- Ba2ZrGeO6 (Fm-3m): DFT-r2SCAN conventional cell volume 529.2 Å³, number of formula units Z 4
- rhombohedral As3 P1 Sc8 Se4 (R-3m, #166): DFT-HSE06 volume of the unit cell (hexagonal axes, 48 atoms) 965.3 Å³, volume per atom 20.11 Å³
- tetragonal Au1 Ga2 Rh1 Sr1 (P4/nmm, #129): r2SCAN+D3(BJ)-ATM unit-cell volume 199.1 Å³, number of formula units Z 2
- Ti3MoN2 (Pc): DFT-PBEsol volume of the conventional unit cell (Z = 2) 145.4 Å³, volume per atom 12.12 Å³
- hexagonal Hf1 Mo1 Si1 (P-62m, #189): AM05 cell volume (9 atoms) 144.4 Å³
- tetragonal In1 Pt6 Sc1 (P4/mmm, #123): DFT-HSE06 unit cell volume 126.9 Å³, number of formula units Z 1
- monoclinic B1 C1 Fe6 (P21/m, #11): DFT-r2SCAN volume of the conventional unit cell (Z = 2) 156.2 Å³, volume per atom 9.760 Å³
- rhombohedral Al4 As1 P2 Sb1 (R3m, #160): SevenNet-l3i5 (machine-learned potential) volume of the unit cell (hexagonal axes) 564.7 Å³, number of atoms in the cell 24
- orthorhombic Ag2 Ca1 Se4 Sn1 (I222, #23): r2SCAN+rVV10 cell volume (16 atoms) 415.4 Å³
- NbVNi4 (Cmmm): SG4 volume of the unit cell 144.5 Å³, number of formula units Z 2
- orthorhombic CsO4I: DFT-PBEsol unit cell volume (Z = 4) 506.0 Å³
- TaMn4Rh (F-43m): r2SCAN+rVV10 cell volume V (24 atoms) 289.8 Å³